Computed values

| Crystal | Method | Result |
|---|---|---|
| hexagonal Si3N4(10-10) on orthorhombic Bi2S3(100) | r²SCAN+rVV10 | work of separation (WoS) 0.91 J/m2; shortest interfacial contact distance 1.69 angstrom; interfacial dipole energy 1.88 eV |
| cubic ErNiSb(110) on orthorhombic BaPbO3(121) | r²SCAN+rVV10 | work of separation (WoS) 3.74 J/m2; shortest interfacial contact distance 1.97 angstrom |